{"compound": "SrLaMnNbO6", "space_group": "Pc", "method": "r²SCAN+U", "minimum Nb–O interatomic distance [angstrom]": 1.97, "minimum Mn–O interatomic distance [angstrom]": 2.16, "minimum La–O interatomic distance [angstrom]": 2.39, "minimum Sr–O interatomic distance [angstrom]": 2.49}
{"compound": "MgHgSi2As4", "space_group": "I-4", "system": "n-type carriers", "method": "r²SCAN+SOC", "(S²σ/τ)_max at T = 300 K [×10¹⁰ W/(m K² s)]": 4.2, "(S²σ/τ)_max at T = 600 K [×10¹⁰ W/(m K² s)]": 15, "(S²σ/τ)_max at T = 900 K [×10¹⁰ W/(m K² s)]": 34}
{"compound": "Mo4InGaC2", "space_group": "P-6m2", "method": "DFT (r2SCAN)", "R at λ = 450 nm [%]": 48, "R at λ = 550 nm [%]": 41, "R at λ = 633 nm [%]": 51, "R at λ = 650 nm [%]": 54}
{"compound": "CaAu2GeS4", "space_group": "I222", "method": "r²SCAN and r²SCAN+rVV10", "remark": "signs depend on the cell's orientation", "r41 Pockels coefficient [pm/V]": 2.08, "r52 Pockels coefficient [pm/V]": 0.99, "r63 Pockels coefficient [pm/V]": -0.96}
{"compound": "Sn3F8", "space_group": "P21/c", "system": "O on F's site, site 4e at 0.31 0.04 0.14", "method": "r²SCAN+rVV10 with HSE06 band edges", "spectral width of the emission at T = 300 K (e⁻ capture, initial q = 0) [eV]": 0.70}
{"compound": "LiSi2N3", "space_group": "Cmc21", "system": "Li on Si's site", "method": "hybrid DFT (HSE06)", "(-2/-3) CTL above the VBM [eV]": 2.93, "(-2/-3) CTL below the CBM [eV]": 3.57}
{"compound": "gamma′-Ni3Al", "space_group": "Pm-3m", "system": "absolute temperature 300 K", "method": "DFT (r2SCAN)", "median mean free path (MFP) of heat-conducting phonons [nm]": 24, "median phonon group velocity (heat-carrying modes) [km s⁻¹]": 3.3, "median τph (heat carriers) [ps]": 6.1}
{"compound": "YCoAl2", "space_group": "Cmmm", "method": "DFT (r2SCAN)", "ħω_p [eV]": 2.13, "√⟨v_F²⟩ [×10⁵ m/s]": 2.94, "electrical resistivity times electron MFP [×10⁻¹⁶ Ω m²]": 36.2, "lowest Drude plasma frequency [eV]": 1.17, "plasma frequency along the direction where it is highest [eV]": 3.02, "figure of merit ρλ along the optimal transport axis [×10⁻¹⁶ Ω m²]": 19.9}
{"compound": "wurtzite-derived Zn2PN3", "method": "DFT (PBEsol)", "mean atomic volume [Å³ per atom]": 10.4}
{"compound": "As2O2Te", "space_group": "I4/mmm", "method": "r²SCAN+D3(BJ)-ATM", "average DOS within approximately ±0.2 eV of the Fermi level [states/eV per atom]": 0.119}
{"compound": "ordered Ga0.5Al0.5Sb", "space_group": "I-42d", "system": "mobile holes (h⁺)", "method": "HSE06+SOC", "300 K Seebeck coefficient when doped to 1e+18 carriers per cubic centimeter [uV/K]": 406, "300 K Seebeck coefficient when doped to 1e+19 carriers per cubic centimeter [uV/K]": 218, "300 K Seebeck coefficient when doped to 1e+20 carriers per cubic centimeter [uV/K]": 76, "300 K Seebeck coefficient when doped to 1e+21 carriers per cubic centimeter [uV/K]": 26}
{"compound": "Ge–Si–Te–Se glass (16 at.% Ge, 44 at.% Si, 14 at.% Te and 26 at.% Se)", "method": "r²SCAN+rVV10", "remark": "a learned potential made the glass; this method failed its lab check; its conductivities tend to be low", "κAF at 100 K [W/mK]": 0.166, "κAF at 150 K [W/mK]": 0.184, "κAF at 200 K [W/mK]": 0.194, "κAF at 250 K [W/mK]": 0.199, "κAF at 400 K [W/mK]": 0.206, "κAF at 500 K [W/mK]": 0.208}